Computed values

compound & symmetry & case & theory & 300 K Seebeck coefficient when doped to 1e+18 carriers per cubic centimeter [uV/K] & 300 K Seebeck coefficient when doped to 1e+19 carriers per cubic centimeter [uV/K] & 300 K Seebeck coefficient when doped to 1e+20 carriers per cubic centimeter [uV/K] & 300 K Seebeck coefficient when doped to 1e+21 carriers per cubic centimeter [uV/K] \\
\hline
SbPO4 & P2_1/m, no. 11 & holes in the valence band & r2SCAN+SOC & 568 & 371 & 184 & 63 \\